Compound	Space group	Theory	Result
MgZnSe2	Pmn21	r2SCAN and r2SCAN+rVV10	largest electro-optic tensor element rij 1.16 pm/V; maximum electro-optic figure of merit n³r 14.0 pm/V; maximum n³r/ε with ε along the applied field 1.70 pm/V
SnGeSi2	I-42d	DFT-r2SCAN	largest electro-optic tensor element rij 0.23 pm/V; maximum electro-optic figure of merit n³r 12.4 pm/V; maximum n³r/ε with ε along the applied field 0.87 pm/V
BiRhS	P213	DFT-r2SCAN	largest electro-optic tensor element rij 1.81 pm/V; maximum electro-optic figure of merit n³r 220 pm/V; maximum n³r/ε with ε along the applied field 6.84 pm/V; index of refraction 4.953
CaTi2O2(PO4)2	Fdd2	DFT-r2SCAN	largest electro-optic tensor element rij 20.3 pm/V; maximum electro-optic figure of merit n³r 163 pm/V; maximum n³r/ε with ε along the applied field 8.35 pm/V
MgGeSb2	I-42d	r2SCAN and r2SCAN+rVV10	largest electro-optic tensor element rij 8.83 pm/V; maximum electro-optic figure of merit n³r 413 pm/V; maximum n³r/ε with ε along the applied field 28.7 pm/V
Zn3BeS4	P-43m	DFT-r2SCAN	largest electro-optic tensor element rij 1.39 pm/V; maximum electro-optic figure of merit n³r 17.1 pm/V; maximum n³r/ε with ε along the applied field 2.06 pm/V; index of refraction 2.306
SbBO3	Cc	r2SCAN and r2SCAN+rVV10	largest electro-optic tensor element rij 7.33 pm/V; maximum electro-optic figure of merit n³r 44.5 pm/V; maximum n³r/ε with ε along the applied field 6.87 pm/V
Mg2SiO4	Cmc21	DFT-r2SCAN	largest electro-optic tensor element rij 1.81 pm/V; maximum electro-optic figure of merit n³r 9.69 pm/V; maximum n³r/ε with ε along the applied field 0.53 pm/V
SrSbAsO6	P312	DFT-r2SCAN	largest electro-optic tensor element rij 0.67 pm/V; maximum electro-optic figure of merit n³r 4.31 pm/V; maximum n³r/ε with ε along the applied field 0.41 pm/V
Pb3ZrTi2O9	Cm	DFT-r2SCAN	largest electro-optic tensor element rij 39.3 pm/V; maximum electro-optic figure of merit n³r 554 pm/V; maximum n³r/ε with ε along the applied field 8.14 pm/V